Simulation summary

| Compound | Space group | System | Method | Work function Φ [eV] |
|---|---|---|---|---|
| Zr2MoSi2 | P4/mbm | (111) surface | r²SCAN | 4.16 |
| B2 ScAg | Pm-3m | (111) surface, ending in half a plane of Ag over Sc | r²SCAN | 3.21 |
| Cr5Al2C3(0001) surface | R-3m, rhombohedral | Cr-terminated, with C and Cr beneath | r²SCAN | 4.91 |
| LuZrSb(110) surface | I4/mmm, tetragonal | LuSb-terminated, with Zr beneath | r²SCAN | 3.59 |
| CaRu2GeP(001) surface | I4mm, tetragonal | terminated by half a plane of Ca, with P beneath | r²SCAN | 1.51 |
| LaMnNiGe2(001) surface | I-4m2, tetragonal | Ge-terminated, with MnNi beneath | r²SCAN | 4.77 |
| Ca5Au2(100) surface | C2/c, monoclinic | Ca-terminated, with Au beneath | r²SCAN | 2.68 |
| Y3AuAl3Ge2(10-10) surface | P-62m, hexagonal | slab thickness = 6.0 Å | r²SCAN | 2.95 |
| rhombohedral Y2Co17(10-10) surface | - | - | r²SCAN | 4.06 |
| ZrTi2Al5(116) surface | I4/mmm, tetragonal | - | r²SCAN | 4.20 |
| Ru2RhCoAl4(11-20) surface | R3m, rhombohedral | slab thickness = 10.4 Å | r2SCAN-L | 4.66 |
| Sr3V2O3S4(12-30) surface | P63, hexagonal | terminated by Sr (out of Sr2O), with O, S, O (out of OS), S (out of OS), VS, SrO (out of Sr2O) and S beneath | r²SCAN | 3.33 |